Computed values

| Compound | Space group | Method | Result |
|---|---|---|---|
| LaN3W2 | Cmmm | r2SCAN | unit cell volume 168.0 Å³; number of formula units Z 2 |
| europium telluride | P6_3/mmc | r2SCAN+D3 | cell volume V 172.3 Å³; number of atoms in the cell 4 |
| Cd2Ga2O5 | R3m | r2SCAN | unit cell volume (hexagonal axes) 341.6 Å³; number of atoms in the cell 27 |
| Cu2GeScSi | P4/nmm | r2SCAN | unit cell volume (Z = 2) 150.4 Å³; volume per atom 15.04 Å³ |
| La2O6ScTl | P2_1/c | r2SCAN | unit cell volume (20 atoms) 284.8 Å³ |
| AlCdP3Si | P2_1 | r2SCAN+rVV10 | unit-cell volume (24 atoms) 499.4 Å³ |
| ZrNb2N3 | P-6m2 | PBEsol | volume of the unit cell (12 atoms) 130.0 Å³ |
| cubic ZrO2 | Fm-3m | HSE06 | unit-cell volume (Z = 4) 130.5 Å³ |
| Li2NiO4Pd | P2/m | r2SCAN+U | unit cell volume (8 atoms) 73.20 Å³ |
| InS | R3m | PBE+D3 | unit cell volume (hexagonal axes, Z = 6) 317.7 Å³ |
| ClRhSe3Si | P2_1/m | r2SCAN+rVV10 | volume of the unit cell (48 atoms) 1459 Å³ |
| KMgSb | P4/nmm | MACE-MPA-0 (machine-learned potential) | cell volume (6 atoms) 195.5 Å³ |